Formula	Symmetry	Functional	Result
Ni₂CuAgC₈N₈	Amm2	PET-OMat-S+D3(BJ) (machine-learned potential)	unit cell volume (Z = 2) 623.7 Å³
CePtGa3	I-4m2	SevenNet-l3i5 (machine-learned potential)	conventional cell volume 193.3 Å³; number of atoms in the cell 10